{"compound": "LaCd (111) with a Ru (0001) overlayer", "method": "r2SCAN+rVV10", "work of separation [J/m^2]": 3.27, "minimum atom–atom distance between film and substrate [Å]": 2.40, "work function of Ru minus that of LaCd [eV]": 2.55}
{"compound": "CsS (101) with a Rb2HgO2 (101) overlayer", "method": "r2SCAN+rVV10", "work of separation [J/m^2]": 0.373, "minimum atom–atom distance between film and substrate [Å]": 2.88, "interfacial dipole shift [eV]": -0.192}
{"compound": "IrP3 (100) with a LiH (100) overlayer", "method": "r2SCAN+rVV10", "work of separation [J/m^2]": 0.390, "minimum atom–atom distance between film and substrate [Å]": 2.54, "interfacial dipole shift [eV]": -0.732}
{"compound": "ZrN (100) with a ZrB12 (100) overlayer", "method": "r2SCAN+rVV10", "work of separation [J/m^2]": 2.70, "minimum atom–atom distance between film and substrate [Å]": 1.48, "work function of ZrB12 minus that of ZrN [eV]": 3.02}